Compound, Symmetry, Case, Theory, Remark, Energy of N2's fragments side by side in r2SCAN [eV]
LaRuSnH, Pnma, (010) face, DFT (r2SCAN), "on (010), next to La, Ru and Sn", -0.94